Task: estimate the r2SCAN meta-GGA result for orthorhombic BeTi3Ge4Sb2 (Cmcm).
Answer: total magnetic moment 0.00 μB/formula unit

Task: estimate the r2SCAN+D4 result for monoclinic PNH3Br3 (C2/m).
Answer: magnetic moment per formula unit 0.00 μB

Q: What does r2SCAN+rVV10 give for orthorhombic MoNBr2 (Ama2) (remark: the magnetic order is undecided)?
A: The magnetic moment per formula unit is 1.0 μB.

Q: What does GGA-PBE give for NaAu3Al2 (P6/mmm)?
A: The net magnetic moment is 0.00 μB per formula unit.

Q: What does r2SCAN meta-GGA give for AlSe (R3m)?
A: The total spin moment is 0.00 μB/formula unit.

Q: What does r2SCAN+U give for CoBrCl (Pmn21)?
A: The total magnetic moment is 0.00 μB per formula unit.

Q: What does r2SCAN meta-GGA give for tetragonal W3V4 (I4/mmm)?
A: The magnetic moment is 0.00 μB/formula unit.

Task: estimate the GGA-PBE result for tetragonal AlIr4TaLi2 (P4/mmm).
Answer: total magnetic moment 0.00 μB/formula unit

Q: What does GGA-PBEsol give for Cs2InCrCl6 (Fm-3m) (remark: not the ground state)?
A: The total magnetic moment per formula unit is 3.0 μB.

Q: What does r2SCAN meta-GGA give for cubic Ni12FeGe3 (Im-3m)?
A: The magnetic moment per formula unit is 6.91 μB.

Q: What does r2SCAN meta-GGA give for orthorhombic Au4Pd3La2 (Cmcm)?
A: The net magnetic moment is 0.00 μB/formula unit.

Task: estimate the r2SCAN+U result for rhombohedral TiHfF6 (R-3m).
Answer: total magnetic moment per formula unit 0.00 μ_B

Q: What does r2SCAN+rVV10 give for monoclinic Sn2Zn2As3P (Cc)?
A: The magnetic moment is 0.00 μB/formula unit.

Task: estimate the r2SCAN meta-GGA result for tetragonal In2Sr4N (I41/amd).
Answer: magnetic moment 0.00 μB per formula unit

Q: What does HSEsol give for VSnSe4 (P2/m) (remark: another spin order may be lower)?
A: The total magnetic moment per formula unit is 0.91 μ_B.

Q: What does r2SCAN meta-GGA give for rhombohedral Ta4Ca3N8 (R-3m)?
A: The net magnetic moment is 0.00 μB per formula unit.

Q: What does r2SCAN meta-GGA give for Mn3RuIn4Sn4 (P4) (remark: another spin order may be lower)?
A: The magnetic moment is 9.02 μB per formula unit.

Task: estimate the r2SCAN meta-GGA result for tetragonal NiFe2B2 (P4/mbm).
Answer: magnetic moment 4.94 μB per formula unit

Q: What does DFT-LDA give for TiTaSb (I4/mmm)?
A: The net magnetic moment is 0.00 μB per formula unit.

Q: What does GGA-PBEsol give for orthorhombic Cu3MnTe2Se2 (Cmm2) (remark: another spin order may be lower)?
A: The magnetic moment is 2.02 μB/formula unit.

Q: What does HISS give for tetragonal MnRb2I4 (I4/mmm)?
A: The magnetic moment is 0.00 μB/formula unit.

Q: What does r2SCAN+rVV10 give for half-Heusler LiMgSb (F-43m)?
A: The net moment per formula unit is 0.00 μB.

Q: What does GGA-PBEsol give for PrAg4Zn (R3m) (remark: 4f moments left out)?
A: The net magnetic moment is 0.00 μB/formula unit.

Q: What does r2SCAN meta-GGA give for Ru2VSi (Fm-3m) (remark: the magnetic order is undecided)?
A: The net moment per formula unit is 0.00 μB.

Q: What does HSE06+D3 give for rhombohedral YBr3 (yttrium bromide) (R-3)?
A: The total spin moment is 0.00 μB/formula unit.

Task: estimate the HSE06 hybrid DFT result for rhombohedral Tl3OCl (R-3).
Answer: total magnetic moment per formula unit 0.00 μ_B

Task: estimate the optB86b-vdW result for monoclinic NiCuPt10 (P2/m) (remark: another spin order may be lower).
Answer: magnetic moment 1.34 μB per formula unit

Q: What does HSE06 hybrid DFT give for cubic PbGaFe (F-43m) (remark: not the ground state)?
A: The magnetic moment is 2.66 μB per formula unit.

Q: What does r2SCAN meta-GGA give for monoclinic RhCo3Si2 (P21/m)?
A: The net magnetic moment is 3.25 μB per formula unit.

Task: estimate the r2SCAN meta-GGA result for V12MnGe3 (Pmmm).
Answer: net magnetic moment 0.99 μB per formula unit

Q: What does GGA-PBE give for hexagonal CuCo (P-6m2)?
A: The magnetic moment per formula unit is 1.56 μB.

Task: estimate the HSE06 hybrid DFT result for Ag2Cr2SnS6 (C2/m) (remark: other calculations of this phase find no net moment).
Answer: total magnetic moment 6.00 μB per formula unit